First-principles data

Crystal  Symmetry  Functional  Result
NiPd3  Pmm2  r2SCAN  bare conduction-electron plasma energy E_p 5.27 eV; minimum Drude plasma frequency over polarization directions 4.36 eV; energy of the lowest plasmon mode 7.76 eV; localized surface plasmon resonance quality factor −ε_1/ε_2 at 633 nm 0.58; solar absorptance at zero transmittance 30 %; daylight transmittance of a 10 nm film 22 %
SrZnBiF  P4/nmm, no. 129  r2SCAN  E_above_hull 14 meV per atom; atomisation energy per atom 3.47 eV atom⁻¹; calculated density 6.94 g cm⁻³; E_form (SOC) -1.842 eV atom⁻¹
VWMo2  P4/mmm  r2SCAN  unscreened plasma frequency 6.98 eV; root mean square (RMS) electron velocity on the Fermi surface 8.18 ×10⁵ m/s; ρλ 8.84 ×10⁻¹⁶ Ω m²; minimum plasma frequency 6.97 eV; maximum Drude plasma frequency 7.01 eV; resistivity scaling figure of merit ρλ for the best axis 8.83 ×10⁻¹⁶ Ω m²
Hf3ZrPt12  P4/mmm, no. 123  r2SCAN  resistivity × MFP, worst axis 107 ×10⁻¹⁶ Ω m²